Calculated properties

* wurtzite AlN (P63mc): PET-MAD-S 1.6+D3(BJ) (machine-learned potential) unit-cell volume 41.19 Å³, number of atoms in the cell 4
* monoclinic TeSe₂ (C2, No. 5): DFT-r2SCAN unit-cell volume 186.5 Å³, number of atoms in the cell 6, volume per atom 31.08 Å³
* L12 CuPt3 (Pm-3m): MACE-MPA-0 (machine-learned potential) unit-cell volume (Z = 1) 58.80 Å³, volume per atom 14.70 Å³
* GaAl5N3P3 (P3m1): DFT-r2SCAN unit-cell volume (12 atoms) 179.6 Å³
* Pt4Zn3Au (Fmm2): SG4 unit-cell volume 469.8 Å³, number of atoms in the cell 32
* cubic trilithium bismuthide: DFT-PBE unit-cell volume 312.1 Å³, number of formula units Z 4
* monoclinic Al₈P₅Sb₃ (Pm, No. 6): MACE-MPA-0+D3(BJ) (machine-learned potential) unit-cell volume 368.6 Å³, number of atoms in the cell 16, volume per atom 23.04 Å³
* monoclinic ScHf₃C₃ (P2/m, No. 10): r2SCAN+rVV10 unit-cell volume (Z = 4) 400.4 Å³, volume per atom 14.30 Å³
* RhCo2NiAg2 (P1): PET-OMat-S (machine-learned potential) unit-cell volume (12 atoms) 166.1 Å³
* orthorhombic YNi (Cmcm, No. 63): DFT-r2SCAN unit-cell volume 160.8 Å³, number of atoms in the cell 8, volume per atom 20.10 Å³
* Mn3O4 (R-3m): r2SCAN+U unit-cell volume (hexagonal axes) 241.5 Å³, number of atoms in the cell 21
* tetragonal Hf₃SiCN₃ (P4mm, No. 99): PET-OMAD-S (machine-learned potential) unit-cell volume (8 atoms) 90.25 Å³